Computed values

YScO3 in R-3
functional: r²SCAN
conventional cell volume (hexagonal axes, 30 atoms): 391.2 Å³

orthorhombic Pt3Ir2Al in Cmmm, #65
functional: HISS
conventional cell volume: 344.2 Å³
number of formula units Z: 4

Ga2AlAsTe3 in Cc
functional: HSE06
conventional cell volume (Z = 4): 815.1 Å³

hexagonal SiO2 in P6_522, #179
functional: r²SCAN
conventional cell volume (18 atoms): 323.6 Å³
volume per atom: 17.98 Å³

YZrPtPd in F-43m
functional: r²SCAN
conventional cell volume: 317.5 Å³
number of formula units Z: 4

Ti8FeCo2 in C2/m
functional: r²SCAN
conventional cell volume: 330.4 Å³
number of formula units Z: 2

cubic Ni2AuSn in Fm-3m, #225
functional: MACE-MPA-0 (machine-learned potential)
conventional cell volume: 236.4 Å³
number of formula units Z: 4

LaPdGaSi in R3m
functional: PBEsol
conventional cell volume (hexagonal axes): 241.1 Å³
number of formula units Z: 3

hexagonal ThRhGeH in P-6m2, #187
functional: r²SCAN
conventional cell volume: 64.60 Å³
number of formula units Z: 1

Er3O4Cl in Cmcm
functional: r²SCAN
conventional cell volume: 521.3 Å³
number of formula units Z: 4
volume per atom: 16.29 Å³

glaserite-type K1.5Na0.5SeO4 in P-3m1, #164
functional: HSE06
conventional cell volume: 228.6 Å³
number of atoms in the cell: 14

tetragonal YV2Ge2 in I4/mmm, #139
functional: r²SCAN
conventional cell volume (10 atoms): 173.1 Å³
volume per atom: 17.31 Å³

AlN
functional: RPBE
conventional cell volume (4 atoms): 42.95 Å³

monoclinic Tl2CaNb2O7 in C2/m, #12
functional: r2SCAN+rVV10
conventional cell volume: 351.4 Å³
number of atoms in the cell: 24
volume per atom: 14.64 Å³

hexagonal SrCuGe in P6_3/mmc, #194
functional: HSE03
conventional cell volume: 143.3 Å³
number of formula units Z: 2

tetragonal CsAgC2 in P4/mmm, #123
functional: r2SCAN+rVV10
conventional cell volume (Z = 1): 118.1 Å³